crystal; symmetry; method; result
PbAl2ZrO6; No. 155; r2SCAN+rVV10; conventional cell volume (hexagonal axes, Z = 3) 311.3 Å³
Ni2TeSe3; R-3m; r2SCAN+D3(BJ); "unit cell volume (hexagonal axes) 722.3 Å³; number of formula units Z 6; volume per atom 20.07 Å³"